Computed values

Calculations on intermetallic CoRh5 [P4/mmm, tetragonal] with r2SCAN yield a cell volume (6 atoms) of 80.10 Å³ and a volume per atom of 13.35 Å³.
With r2SCAN, we obtain for PrAg3Te3 [R-3] a cell volume (hexagonal axes) of 1214 Å³ and a number of formula units Z of 6.
With optB86b-vdW, we obtain for intermetallic ScZr2 [I4/mmm, tetragonal] a cell volume (Z = 2) of 136.8 Å³.
Calculations on HfPtS2Se2 [P2/m, monoclinic] with PBE+D3(BJ) yield a cell volume of 128.3 Å³ and a number of formula units Z of 1.
With r2SCAN, we obtain for BaCaSi2O6 [P4/mmm, tetragonal] a cell volume of 100.1 Å³, a number of formula units Z of 1 and a volume per atom of 10.01 Å³.
With PBEsol, we obtain for Mg2Zn3S3Se2 [R3m, rhombohedral] a cell volume (hexagonal axes) of 652.2 Å³ and a number of atoms in the cell of 30.
Calculations on LiMnZrS4 [Imma] with r2SCAN yield a cell volume of 563.0 Å³ and a number of formula units Z of 4.
Calculations on Cd4S3Se [Pmm2] with HSE06 yield a cell volume of 210.6 Å³ and a number of formula units Z of 1.
With PET-MAD-S 1.6+D3(BJ) (machine-learned potential), we obtain for the sodium potassium rubidium fluoride NaK2Rb2F5 [C2/m, monoclinic] a cell volume of 368.9 Å³ and a number of formula units Z of 2.
Calculations on intermetallic Rh3PdGa2 [P2/m, monoclinic] with r2SCAN yield a cell volume (6 atoms) of 83.24 Å³ and a volume per atom of 13.87 Å³.
With rVV10, we obtain for 1T-SnSe2 a cell volume (Z = 1) of 81.19 Å³.
With PBEsol, we obtain for intermetallic LaCoPb2 [Cmcm, orthorhombic] a cell volume of 392.3 Å³, a number of formula units Z of 4 and a volume per atom of 24.52 Å³.
Calculations on Li2GeN2 [I4/mmm] with PBEsol yield a cell volume of 143.4 Å³ and a number of formula units Z of 2.
With HSE06, we obtain for Rb2AlInAs2O [P1] a cell volume (Z = 1) of 183.4 Å³.
With PBEsol, we obtain for the indium cadmium bismuth bromide InCdBiBr6 [P312, trigonal] a cell volume of 314.2 Å³ and a number of atoms in the cell of 9.
With LAK, we obtain for the manganese selenide MnSe2 [Pa-3, cubic] (remark: doubtful) a cell volume of 283.2 Å³ and a number of formula units Z of 4.
Calculations on In2Ga3P3Bi2 [R3m] with PBEsol yield a cell volume (hexagonal axes, 30 atoms) of 796.4 Å³ and a volume per atom of 26.55 Å³.
With r2SCAN, we obtain for intermetallic Zr6CuSn [Pm-3, cubic] a cell volume (8 atoms) of 169.8 Å³.
Calculations on SrAg2In [P63/mmc] with r2SCAN yield a cell volume of 209.0 Å³ and a number of atoms in the cell of 8.
With PET-OMAD-S (machine-learned potential), we obtain for InGa2PAs2 [Imm2] a cell volume of 282.2 Å³ and a number of formula units Z of 2.
With r2SCAN, we obtain for Sc3PTe2 [C2/m, monoclinic] a cell volume of 555.6 Å³ and a number of atoms in the cell of 24.
With PBEsol, we obtain for intermetallic ScAu2 [I4/mmm, tetragonal] a cell volume (Z = 2) of 107.0 Å³.
With PET-MAD-S 1.6+D3(BJ) (machine-learned potential), we obtain for the gallium aluminum phosphide Ga2AlP3 [I-4m2, tetragonal] a cell volume (Z = 2) of 240.5 Å³.
With PBEsol, we obtain for intermetallic Sc3Co6Cd2In [C2/m, monoclinic] a cell volume (24 atoms) of 341.1 Å³ and a volume per atom of 14.21 Å³.